Calculated properties

When MgGaO(BO3) (Pnma) is calculated with r2SCAN meta-GGA, the mean atomic volume is 9.4 Å³ per atom.
When tetragonal HfFeNi6 (P4/mmm) (uniaxially strained by +2% along [001]) is calculated with CHGNet 0.3.0 (machine-learned potential), the mean atomic volume is 11.9 Å³ per atom.
We ran r2SCAN+U+rVV10 on triclinic CoCl3F4 (P-1) and found that its mean atomic volume is 18.1 Å³ per atom.
When tetragonal V5RhSi2 (P-4m2) is calculated with r2SCAN meta-GGA, the mean atomic volume is 12.7 Å³ per atom.